Simulation summary

At the HSE06@PBE level, Ca2NH (R-3m) shows a calculated band gap of 3.21 eV.